Calculated properties

Formula  Symmetry  Functional  Unit cell volume (hexagonal axes, 27 atoms) [Å³]  Volume per atom [Å³]
Cu4TiTeSe3  R3m  r²SCANh  558.4  20.68